First-principles data

PdCu4Ag [F-43m] / r²SCAN / electrons per atom (filled shells, Pd 4d): 9.5 / band centre from the Fermi level (filled shells, Pd 4d): -2.46 eV / electrons per atom (filled shells, Cu 3d): 9.8 / band centre from the Fermi level (filled shells, Cu 3d): -2.82 eV / electrons per atom (filled shells, Ag 4d): 9.8 / band centre from the Fermi level (filled shells, Ag 4d): -4.74 eV
Ba3SrPd2 [C2/m] / r²SCAN+rVV10 / electrons per atom (filled shells, Ba 5p): 6.0 / band centre from the Fermi level (filled shells, Ba 5p): -14.23 eV / electrons per atom (filled shells, Pd 4d): 9.7 / band centre from the Fermi level (filled shells, Pd 4d): -2.97 eV
Y4PdGe3 [Pmm2, no. 25] / r²SCAN / electrons per atom (filled shells, Y 4d): 2.0 / band centre from the Fermi level (filled shells, Y 4d): -2.02 eV / electrons per atom (filled shells, Pd 4d): 9.2 / band centre from the Fermi level (filled shells, Pd 4d): -3.38 eV / electrons per atom (filled shells, Ge 4s): 1.4 / band centre from the Fermi level (filled shells, Ge 4s): -8.62 eV
La3FeC4 [C2/m] / r²SCAN / electrons per atom (filled shells, C 2p): 3.1 / band centre from the Fermi level (filled shells, C 2p): -4.58 eV
Sc2MnPdC [P4/mmm, no. 123] / r²SCAN / electrons per atom (filled shells, C 2p): 3.6 / band centre from the Fermi level (filled shells, C 2p): -3.19 eV
CaFe2Si2 [I4/mmm, no. 139] / r²SCAN / electrons per atom (filled shells, Fe 3d): 6.8 / band centre from the Fermi level (filled shells, Fe 3d): -2.62 eV / electrons per atom (filled shells, Si 3p): 3.4 / band centre from the Fermi level (filled shells, Si 3p): -3.19 eV
AuSn6Se3S2 [C2/m, no. 12] / r²SCAN+rVV10 / electrons per atom (filled shells, Au 5d): 9.6 / band centre from the Fermi level (filled shells, Au 5d): -5.37 eV / electrons per atom (filled shells, Sn 5s): 1.8 / band centre from the Fermi level (filled shells, Sn 5s): -6.58 eV / electrons per atom (filled shells, Sn 5p): 1.9 / electrons per atom (filled shells, Se 4p): 4.4
BiAlTaO6 [P312, no. 149] / r²SCAN / electrons per atom (filled shells, Ta 5d): 2.3 / band centre from the Fermi level (filled shells, Ta 5d): -4.45 eV / electrons per atom (filled shells, O 2p): 5.0 / band centre from the Fermi level (filled shells, O 2p): -3.19 eV